First-principles data

According to r2SCAN+rVV10, PdMgCa in Pnma, No. 62 has a net moment of 0.00 μB/formula unit. At the r2SCAN+rVV10 level, LiBeB5As in P21/c shows a net moment of 0.00 μB/formula unit. At the DFT (r2SCAN) level, Cr$_{4}$Sc$_{2}$Ge$_{5}$ in Ibam, No. 72 shows a net moment of 0.00 μB/formula unit. According to DFT (PBEsol), Co$_{4}$IrTa in F$\bar{4}$3m, No. 216 has a net moment of 5.15 μB/formula unit.